Simulation summary

W2IrNi (Pmm2) by PBE => volume of the conventional unit cell (Z = 1) 57.61 Å³
Mg3Pt5 (Pbam, no. 55) by r2SCAN => volume of the conventional unit cell 245.6 Å³, number of formula units Z 2, volume per atom 15.35 Å³
AgInSe2 (P3m1) by LDA => volume of the conventional unit cell 107.7 Å³, number of formula units Z 1
ZrHf2Se (Cmcm, no. 63) by r2SCAN => volume of the conventional unit cell 323.9 Å³, number of atoms in the cell 16, volume per atom 20.24 Å³
MgCd2ZnSe4 (P3m1, no. 156) by LDA => volume of the conventional unit cell (8 atoms) 201.1 Å³
Rb3KCl4 (Pm-3m, no. 221) by PBEsol => volume of the conventional unit cell 272.2 Å³, number of formula units Z 1
delta2-MoN by optB88-vdW => volume of the conventional unit cell 40.79 Å³, number of atoms in the cell 4, volume per atom 10.20 Å³
Sr2AlBiO6 (Fm-3m, no. 225) by LDA => volume of the conventional unit cell 491.6 Å³, number of formula units Z 4
SrMgAuGa (R3m, no. 160) by LDA => volume of the conventional unit cell (hexagonal axes, 12 atoms) 282.7 Å³
HfV3In2C2 (P3m1, no. 156) by PBEsol => volume of the conventional unit cell (Z = 1) 112.4 Å³
Na3As (P63/mmc) by optB86b-vdW => volume of the conventional unit cell (Z = 2) 198.5 Å³, volume per atom 24.81 Å³
Cu3VO4 (I-42m, no. 121) by r2SCAN+rVV10 => volume of the conventional unit cell (16 atoms) 181.4 Å³, volume per atom 11.34 Å³
HfPd5 (Cmmm, no. 65) by PBEsol => volume of the conventional unit cell (12 atoms) 182.7 Å³
octahydridosilsesquioxane (Si2O3H2) (R-3, no. 148) by rev-vdW-DF2 => volume of the conventional unit cell (hexagonal axes, Z = 12) 1045 Å³, volume per atom 12.44 Å³
TlGeP (P3m1) by r2SCAN => volume of the conventional unit cell (Z = 2) 156.1 Å³
Sc6Cu7Zn16 (Fm-3m, no. 225) by r2SCAN => volume of the conventional unit cell (Z = 4) 1737 Å³, volume per atom 14.97 Å³
MgVN2 (R-3m, no. 166) by MACE-MPA-0 (machine-learned potential) => volume of the conventional unit cell (hexagonal axes) 112.0 Å³, number of atoms in the cell 12
Zn5S3SeTe (R3m) by HSE06 => volume of the conventional unit cell (hexagonal axes) 668.6 Å³, number of atoms in the cell 30, volume per atom 22.29 Å³
Cu2GeSSe2 (Cmc2_1, no. 36) by r2SCAN => volume of the conventional unit cell (Z = 4) 489.6 Å³, volume per atom 20.40 Å³
LaIrSb (Pnma, no. 62) by r2SCAN+rVV10 => volume of the conventional unit cell (Z = 4) 276.8 Å³
CeCu3Co4O12 (Im-3, no. 204) by r2SCAN+U => volume of the conventional unit cell (Z = 2) 365.6 Å³
Cs3AgHg2F9 (P-3m1, no. 164) by r2SCAN => volume of the conventional unit cell 279.3 Å³, number of formula units Z 1, volume per atom 18.62 Å³
Hf5C2N3 (R-3m) by PBE => volume of the conventional unit cell (hexagonal axes, Z = 3) 361.1 Å³
Ni2CuIn2 (P-3m1, no. 164) by PBEsol => volume of the conventional unit cell 77.33 Å³, number of atoms in the cell 5
zinc-blende GeC (F-43m) by HSE06 => volume of the conventional unit cell 94.88 Å³, number of formula units Z 4
Ni2PdP (Cmcm, no. 63) by r2SCAN => volume of the conventional unit cell (16 atoms) 189.3 Å³
Ni2GaS3 (Cc, no. 9) by PBEsol => volume of the conventional unit cell 399.4 Å³, number of formula units Z 4
pyrochlore Lu2Hf2O7 (Fd-3m, no. 227) by HSE06 => volume of the conventional unit cell 1119 Å³, number of formula units Z 8
Zr3Te (Pm-3m, no. 221) by r2SCAN+SOC => volume of the conventional unit cell (Z = 1) 87.55 Å³, volume per atom 21.89 Å³
InP2N3 (Cm, no. 8) by PET-OMAD-S (machine-learned potential) => volume of the conventional unit cell 172.9 Å³, number of atoms in the cell 12
Ca6Ag5Ge (Cmmm, no. 65) by r2SCAN => volume of the conventional unit cell 593.0 Å³, number of atoms in the cell 24
FeAlO3 (R-3, no. 148) by r2SCAN+U => volume of the conventional unit cell (hexagonal axes, Z = 6) 281.4 Å³